Calculated properties

## BaCo4Sn12 (space group Im-3, #204)
r2SCAN results
DOS(E_F): 0.46 per eV per atom

## ZnTiO3(0001)/rhombohedral MoS2(0001) junction
r2SCAN+rVV10 results
work of separation W_sep: 0.532 J m⁻²
shortest film–substrate distance: 2.58 angstrom
interface dipole: 0.562 eV

## ScCr(BO3)2 (space group R-3, #148)
r2SCAN+U shifted to the HSE06 gap results
E_onset (direct absorption, α = 1/μm): 5.02 eV
computed absorption onset relative to the band gap: 0.43 eV
E_onset (direct absorption, α = 10/μm): 5.48 eV
direct contribution to the absorption coefficient at 589 nm: 0.00 per μm
maximum theoretical PV efficiency for a 0.5-micrometer-thick absorber (direct absorption only): 0.0 %

## Cd5HgS3Te3 (space group Cm, #8), (001)-plane biaxial strain: -1.6%
HSE06 results
computed band-gap energy: 1.06 eV

## MnTiTaO6 (space group P42nm, #102)
HSE06 results
electronic dielectric constant: 5.48
refractive index: 2.34
double refraction: 0.287
R (below E_g): 0.161
α_el: 14.1 Å³ per formula unit

## orthorhombic PrScO3
r2SCAN results
electron occupation of the 5d subshell per praseodymium atom: 1.2
occupied Pr 5d band center relative to the valence band maximum: -2.09 eV
electron occupation of the 3d subshell per scandium atom: 1.2
occupied Sc 3d band center relative to the valence band maximum: -2.12 eV
electron occupation of the 2p subshell per oxygen atom: 4.9
occupied O 2p band center relative to the valence band maximum: -1.51 eV

## In2Se5 (space group Cc, #9), -3% [100] uniaxial strain
r2SCAN+D3(BJ) results
V/N: 27.4 A^3/atom

## Bi3(Se2O5)(SeO3)3F (space group P21, #4)
r2SCAN results
elastic constant C44: 25.2 GPa
elastic constant C55: 17.2 GPa
elastic constant C66: 20.8 GPa
elastic constant C15: -1.9 GPa
elastic constant C25: -4.2 GPa
elastic constant C35: 1.3 GPa

## BeMgSi2P4 (space group I-4, #82)
PET-MAD-S 1.6 (machine-learned potential) results
lowest ω_opt(Γ) (< 0 if imaginary): 152.0 cm-1
average lattice thermal conductivity at 300 K: 37.83 W/(m·K)
lattice thermal conductivity perpendicular to the c axis at 300 K: 38.65 W/(m·K)
c-axis κ_lat at 300 K: 36.18 W/(m·K)
Tr(κ_L)/3 at 300 K with zero isotopic mass variance: 38.85 W/(m·K)

## sillenite Bi12TiO20, manganese-on-titanium substitution
r2SCAN with HSE06 band edges results
(+2/+3) charge transition level above the VBM: 0.47 eV
(+2/+3) charge transition level below the CBM: 3.06 eV
(+1/+2) charge transition level above the VBM: 0.81 eV
(+1/+2) charge transition level below the CBM: 2.72 eV
(−2/+1) charge transition level above the VBM: 2.28 eV
(−2/+1) charge transition level below the CBM: 1.25 eV

## Pb2LaNbO6 (space group I4/m)
r2SCAN+rVV10 results
computed smallest valence-to-conduction band gap at the same k-point: 2.251 eV

## Cs3MoBr7 (space group Cm, #8)
HSE06 results
maximum absolute site-projected moment within Mo spheres: 1.53 μ_B

## BaSrAm2O6 (space group P21/m, #11)
r2SCAN results
maximum local spin magnetic moment μ_spin within a sphere: 4.62 μ_B
mean spin-splitting energy over the uppermost 1 eV of the occupied bands: 0.002 eV
splitting between spin-up and spin-down bands averaged over the bottom 1 eV of empty states: 0.001 eV
energy difference E_non-AM − E_AM between the most stable non-altermagnetic and altermagnetic orders: 4.4 meV per magnetic atom

## SrGeO3 (space group Pm-3m, #221)
r2SCAN results
specific heat c at T = 300 K: 0.490 J/g·K

## NaSr3Sb2H(0 1 0) slab (space group Immm, #71), film 12.2 angstroms in thickness
PBEsol results
remark: doubtful: the gap is so narrow that the bands may be crossed or inverted
computed smallest valence-to-conduction band gap at the same k-point: 0.059 eV

## simple hexagonal Sn
r2SCAN results
intensity reflection coefficient at 450 nm: 88 %
intensity reflection coefficient at 550 nm: 87 %
intensity reflection coefficient at 633 nm: 81 %
intensity reflection coefficient at 650 nm: 79 %